Simulation summary

At the r2SCAN+U level, Bi2MnSnO6 (R3) (at 300 K) shows an a-axis lattice thermal conductivity of a single 100 nm grain of 2.2 W/m-K, a grain-interior phonon thermal conductivity parallel to b at 100 nm grain size of 2.2 W/m-K and a grain-interior phonon thermal conductivity parallel to c at 100 nm grain size of 2.0 W/m-K.
At the r2SCAN level, RbEu2F8 (C2/m) (at 300 K) (remark: metallic, and in good metals electrons carry most of the heat; the lattice part leaves out scattering by electrons, so may be too high) shows an a-axis lattice thermal conductivity of a single 100 nm grain of 2.0 W/m-K, a grain-interior phonon thermal conductivity parallel to b at 100 nm grain size of 1.4 W/m-K and a grain-interior phonon thermal conductivity parallel to c at 100 nm grain size of 2.1 W/m-K.